DFT results

Crystal	Symmetry	Case	Method	Remark	Result	measured
CoLa2CaSr	P4/mmm, #123	-	DFT (r2SCAN)	-	bulk modulus 30 GPa	-
GaZn4Ir	C2/c, #15	-	DFT (r2SCAN)	-	volume 14.5 Å³/atom	-
MoV7Sr16O32	C2/m, #12	-	HSEsol	the magnetic order is undecided	net moment 0.16 μB/atom	-
ZnCrSnF6	Cc	-	hybrid DFT (HSE06)	-	theoretical band gap 3.86 eV	-
BiTl7	I4/mmm, #139	-	DFT (r2SCAN)	-	energy of formation -0.01 eV/atom	BiTl7 (phase not stated): formation enthalpy -23 kJ/mol (298 K)
NiZrGe	Pnma, #62	-	DFT (r2SCAN)	-	mean phonon frequency 184 cm-1; Debye temperature of the mean phonon frequency 353 K; widest phonon gap 0 cm-1; zero point energy 34.2 meV/atom; isochoric specific heat at 298 K 0.313 J/(g K)	-
Fe2Rh3Ir3	Pmmm	-	r2SCAN+SOC	-	orbital moments (spins along a, Fe) 0.069 μB	-
In2GeTe	I-42d, #122	ε_biax = -0.8% in the (001) plane	PET-MAD-S 1.6 (machine-learned potential)	-	lowest optical phonon at the zone centre (negative if imaginary) 38.56 cm⁻¹	-
TiFe2Ba3O9	P63mc, #186	-	r2SCAN+U	-	largest spin moment within a sphere 3.93 μB; mean spin splitting in the top 1 eV of filled states 0.012 eV; mean spin splitting in the bottom 1 eV of empty states 0.002 eV; best other order less best altermagnet 0.9 meV per magnetic atom	-
Hf2TiAg	P4/mmm	-	DFT (r2SCAN)	-	resistivity times mean free path along worst axis 24.9 ×10⁻¹⁶ Ω m²	-
Sr2SnPbSi	Pm	+2.4% biaxial strain in the (010) plane	SCAN+rVV10	-	density of states within about 0.2 eV of the Fermi level 0.469 states/eV per atom	-
AuAgMgBa2	P4/nmm, #129	-	DFT (r2SCAN)	-	unscreened plasma energy of free electrons 3.11 eV; least unscreened plasma energy over polarisations 1.51 eV; lowest plasmon 3.33 eV; width of clear window above plasmon 0.00 eV; plasmonic quality −ε1/ε2 at 633 nm 1.4; sunlight absorbed by an opaque piece 31 %	-
SnZn2La8	C2/m, #12	-	DFT (r2SCAN)	-	electrons per atom (filled shells, Sn 5s) 1.4; band centre from the Fermi level (filled shells, Sn 5s) -7.14 eV; electrons per atom (filled shells, Sn 5p) 2.8; band centre from the Fermi level (filled shells, Sn 5p) -1.95 eV	-
PdNi2P	-	(010) film, about 8 Å thick (on the ordered crystal's own axes), with Pt for the outermost Pd	rev-vdW-DF2	-	density of states within about 0.2 eV of the Fermi level 0.654 states/eV per atom	-
Al4Y2Sr6O15(001) slab	C2, #5	Sr termination above O, from the bulk band edges	DFT (r2SCAN)	-	surface electron affinity -0.01 eV	-
ZnRh4La2Si3	P-4m2, #115	-	DFT (r2SCAN)	-	unscreened plasma energy of free electrons 3.71 eV; least unscreened plasma energy over polarisations 2.42 eV; lowest plasmon 15.14 eV; plasmonic quality −ε1/ε2 at 633 nm 0.08; sunlight absorbed by an opaque piece 43 %; daylight through a 10 nm film 29 %	-